trigonal CoNiSb2 (space group P-3m1), element: Sb
functional: r2SCAN, harmonic
ratio of the frequencies just above and just below the lowest phonon gap in r2SCAN (1 for a gapless spectrum): 1
zero-point energy (ZPE) calculated with r2SCAN: 29.9 meV per atom
vib. entropy (298 K, r2SCAN): 134.4 J/(mol K)
centroid of the Sb-projected phonon DOS calculated with r2SCAN: 136 cm^-1
antimony mean force constant ⟨F⟩ calculated with r2SCAN: 147 N/m
RMS displacement of Sb along one axis at 0 K (r2SCAN): 0.0338 angstrom

RaPb2F6 (space group Immm)
functional: r2SCAN, harmonic
ratio of the frequencies just above and just below the lowest phonon gap in r2SCAN (1 for a gapless spectrum): 1.17
zero-point energy (ZPE) calculated with r2SCAN: 28.6 meV per atom
vib. entropy (298 K, r2SCAN): 339.3 J/(mol K)

hexagonal LaErAl4 (space group P6/mmm)
functional: r2SCAN, harmonic
ratio of the frequencies just above and just below the lowest phonon gap in r2SCAN (1 for a gapless spectrum): 1
zero-point energy (ZPE) calculated with r2SCAN: 35.7 meV per atom
vib. entropy (298 K, r2SCAN): 187.2 J/(mol K)

LuPt (space group Pm-3m)
functional: r2SCAN, harmonic
ratio of the frequencies just above and just below the lowest phonon gap in r2SCAN (1 for a gapless spectrum): 1
zero-point energy (ZPE) calculated with r2SCAN: 15.3 meV per atom
vib. entropy (298 K, r2SCAN): 100.6 J/(mol K)

K2Zn2AlAs3 (space group P3m1)
functional: r2SCAN, harmonic
ratio of the frequencies just above and just below the lowest phonon gap in r2SCAN (1 for a gapless spectrum): 1
zero-point energy (ZPE) calculated with r2SCAN: 28.9 meV per atom
vib. entropy (298 K, r2SCAN): 289.6 J/(mol K)

AsSeI (space group P3m1)
functional: r2SCAN+rVV10, harmonic
ratio of the frequencies just above and just below the lowest phonon gap in r2SCAN (1 for a gapless spectrum): 1
zero-point energy (ZPE) calculated with r2SCAN: 20.3 meV per atom
vib. entropy (298 K, r2SCAN): 132.0 J/(mol K)
harmonic heat capacity C_V at 298 K (r2SCAN): 72.9 J/(mol K)

GaTaO4 (space group Cmmm), element: Ta
functional: r2SCAN, harmonic
ratio of the frequencies just above and just below the lowest phonon gap in r2SCAN (1 for a gapless spectrum): 1
zero-point energy (ZPE) calculated with r2SCAN: 70.5 meV per atom
vib. entropy (298 K, r2SCAN): 109.8 J/(mol K)
centroid of the Ta-projected phonon DOS calculated with r2SCAN: 173 cm^-1
tantalum mean force constant ⟨F⟩ calculated with r2SCAN: 487 N/m
RMS displacement of Ta along one axis at 0 K (r2SCAN): 0.0288 angstrom

rhombohedral TlRa2PaO6 (space group R-3)
functional: r2SCAN, harmonic
ratio of the frequencies just above and just below the lowest phonon gap in r2SCAN (1 for a gapless spectrum): 1.19
zero-point energy (ZPE) calculated with r2SCAN: 42.0 meV per atom
vib. entropy (298 K, r2SCAN): 316 J/(mol K)